TiGa₂ (I4₁/amd, no. 141) | r2SCAN meta-GGA | field gradient Vzz (Ti): -1.25 ×10²¹ V/m² | field gradient's asymmetry (Ti): 0.73 | quadrupole coupling size (Ti): 7.49 MHz | highest NQR line (Ti): 1.51 MHz
C₁₀H₉NO₃S (P1̄, no. 2) | r²SCAN+rVV10 | field gradient Vzz (N): -9.50 ×10²¹ V/m² | field gradient's asymmetry (N): 0.18 | quadrupole coupling size (N): 4.69 MHz | highest NQR line (N): 3.73 MHz | field gradient Vzz (S): 5.61 ×10²¹ V/m² | field gradient's asymmetry (S): 0.24
Tl3La2AcTe6 (C2/m) | r²SCAN+rVV10 | field gradient Vzz (La): 0.82 ×10²¹ V/m² | field gradient's asymmetry (La): 0.25 | quadrupole coupling size (La): 4.07 MHz | highest NQR line (La): 0.866 MHz | field gradient Vzz (Ac): 4.32 ×10²¹ V/m² | field gradient's asymmetry (Ac): 0.21
PdSn₄As₂ (C2/m, no. 12) | r²SCAN+rVV10 | field gradient Vzz (As): 4.52 ×10²¹ V/m² | field gradient's asymmetry (As): 0.69 | quadrupole coupling size (As): 34.0 MHz | highest NQR line (As): 18.3 MHz
Rb₂Ag₂ZrS₄ (C222, no. 21) | r²SCAN+rVV10 | field gradient Vzz (Rb): 1.50 ×10²¹ V/m² | field gradient's asymmetry (Rb): 0.90 | quadrupole coupling size (Rb): 4.84 MHz | highest NQR line (Rb): 2.73 MHz | field gradient Vzz (Zr): -0.062 ×10²¹ V/m² | field gradient's asymmetry (Zr): 0.85
TiTa₂B₄ (Immm, no. 71) | r2SCAN meta-GGA | field gradient Vzz (Ti): 1.81 ×10²¹ V/m² | field gradient's asymmetry (Ti): 0.81 | quadrupole coupling size (Ti): 10.8 MHz | highest NQR line (Ti): 2.16 MHz | field gradient Vzz (Ta): -7.11 ×10²¹ V/m² | field gradient's asymmetry (Ta): 0.79
Cs₆TeI₂Br₂ (C2/m, no. 12) | r²SCAN+rVV10 | field gradient Vzz (Te): 3.88 ×10²¹ V/m² | field gradient's asymmetry (Te): 0.03 | field gradient Vzz (I): -1.21 ×10²¹ V/m² | field gradient's asymmetry (I): 0.23 | quadrupole coupling size (I): 20.1 MHz | highest NQR line (I): 5.96 MHz
SrCa₂Ag₃ (P4/mmm, no. 123) | r2SCAN meta-GGA | field gradient Vzz (Sr): -2.73 ×10²¹ V/m² | field gradient's asymmetry (Sr): 0.00 | quadrupole coupling size (Sr): 20.1 MHz | highest NQR line (Sr): 3.36 MHz | field gradient Vzz (Ca): 0.85 ×10²¹ V/m² | field gradient's asymmetry (Ca): 0.00